BEEF-vdW gives Mo2 Nb3 Ti2 [R-3m, no. 166] a formation energy of -0.06 eV/atom.
DFT-r2SCAN predicts that Cs2Pd3ScF12 [R-3m] has a formation energy of -2.46 eV/atom.
rev-vdW-DF2 predicts that Se1 Si1 W1 [P4/nmm, no. 129] has a formation energy of -0.11 eV/atom.
DFT-r2SCAN gives Ir1 La2 Ru3 [R-3m, no. 166] a formation energy of -0.29 eV/atom.
DFT-PBEsol predicts that Co3 Ni2 Si5 [P4/mmm, no. 123] has a formation energy of -0.47 eV/atom.
DFT-r2SCAN predicts that Gd1 In1 Ir1 [P-62m, no. 189] has a formation energy of -0.77 eV/atom.
DFT-r2SCAN predicts that Al1 La2 Ni6 Si1 [C2/m, no. 12] has a formation energy of -0.43 eV/atom.
DFT-r2SCAN gives Cu1 In1 Rh2 [P4/mmm, no. 123] a formation energy of -0.19 eV/atom.
DFT-r2SCAN predicts that Cu1 In1 S1 Se1 [Cc, no. 9] has a formation energy of -0.60 eV/atom.
DFT-r2SCAN predicts that Co1 V5 [Cmmm, no. 65] has a formation energy of -0.08 eV/atom.
r2SCANh gives Mg3CdZn4Si6As12S2 [Pmm2] a formation energy of -0.43 eV/atom.
DFT-r2SCAN gives ScBa2TaO6 [Amm2] a formation energy of -3.44 eV/atom.
vdW-DF-cx predicts that Ca2Zn3 [P-3m1] has a formation energy of -0.14 eV/atom.
r2SCAN+U gives CsMn2FeO6 [C2/m] a formation energy of -1.89 eV/atom.
DFT-PBEsol gives ordered CaZnSi0.5Ge0.5 [C2/m, no. 12] a formation energy of -0.52 eV/atom.
DFT-HSE06 predicts that ordered ZnSi0.25Ge0.75As2 [C2, no. 5] (remark: doubtful: it includes the strain energy of another functional's geometry) has a formation energy of -0.20 eV/atom.
DFT-r2SCAN gives huntite-type ErAl3(BO3)4 a formation energy of -3.09 eV/atom.
DFT-r2SCAN predicts that Ca1 Cu9 La2 [R-3m, no. 166] has a formation energy of -0.10 eV/atom.
DFT-HSE06 gives ordered SrMn2Sn0.5Si1.5 [Amm2, no. 38] (remark: doubtful: it includes the strain energy of another functional's geometry) a formation energy of -0.06 eV/atom.
r2SCAN+rVV10 gives Ag2 Pb3 Se4 [C2/m, no. 12] a formation energy of -0.45 eV/atom.
DFT-r2SCAN gives Sb3 Sr1 [C2/m, no. 12] a formation energy of -0.61 eV/atom.
r2SCANh predicts that Be8 Ge7 P16 Ti1 [P-4, no. 81] has a formation energy of -0.36 eV/atom.
DFT-r2SCAN gives Al3 Co2 Cu1 [Cmmm, no. 65] (remark: doubtful: it includes the strain energy of another functional's geometry) a formation energy of -0.43 eV/atom.
OFR2 gives Co5 Cu4 Ge2 Sb1 [P3m1, no. 156] (remark: doubtful: it includes the strain energy of another functional's geometry) a formation energy of 0.11 eV/atom.
DFT-PBEsol predicts that Hf1 P1 [P-6m2, no. 187] has a formation energy of -1.16 eV/atom.
DFT-r2SCAN predicts that Ag3 Au2 La2 [C2/m, no. 12] has a formation energy of -0.54 eV/atom.
r2SCAN+rVV10 gives C3H9ClN4O7 [P-1, no. 2] a formation energy of -0.38 eV/atom.
DFT (LDA) gives Au2 Ga1 Mg1 [P63/mmc, no. 194] (remark: doubtful: it includes the strain energy of another functional's geometry) a formation energy of -0.48 eV/atom.
DFT-r2SCAN gives Cu3 Na1 S3 [P-31m, no. 162] a formation energy of -0.51 eV/atom.
DFT-r2SCAN gives Ir3 Pt1 Si4 Sr2 [P-4m2, no. 115] a formation energy of -0.87 eV/atom.
DFT-r2SCAN predicts that Cu2 Mg1 Pd1 Sc4 [R-3m, no. 166] has a formation energy of -0.34 eV/atom.
r2SCAN+U predicts that Be1 Bi1 Ni1 O4 [Pnma, no. 62] has a formation energy of -1.64 eV/atom.